First-principles data

r2SCAN+U predicts that orthorhombic Fe2K3O4 (Fdd2) (at T = 300 K) has a κ_lat of 1.6 W m⁻¹ K⁻¹, an isotopically pure lattice thermal conductivity of 1.6 W m⁻¹ K⁻¹, a lattice thermal conductivity at a crystallite size of 100 nm of 1.4 W m⁻¹ K⁻¹, a phonon thermal diffusivity Dph of 0.73 mm²/s, a constant-volume heat capacity of 2.23 MJ/(m³ K) and a heat-capacity-weighted anharmonic linewidth-to-frequency ratio in percent of 4.0.

r2SCAN+U predicts that triclinic B2Co2O5 (P-1) (at T = 600 K) has a κ_lat of 3.0 W m⁻¹ K⁻¹, an isotopically pure lattice thermal conductivity of 3.1 W m⁻¹ K⁻¹, a lattice thermal conductivity at a crystallite size of 100 nm of 2.6 W m⁻¹ K⁻¹, a phonon thermal diffusivity Dph of 0.84 mm²/s, a constant-volume heat capacity of 3.59 MJ/(m³ K) and a heat-capacity-weighted anharmonic linewidth-to-frequency ratio in percent of 5.2.